crystal; symmetry; functional; Pugh's ductility index (B/G); speed of sound (longitudinal) [km/s]; transverse acoustic velocity [km/s]; v_m [km/s]; Debye temperature [K]; minimal lattice thermal conductivity (k_min) [W m⁻¹ K⁻¹]
Sr3In2O6; I4/mmm; DFT-r2SCAN; 2.80; 5.27; 2.59; 2.91; 346; 0.93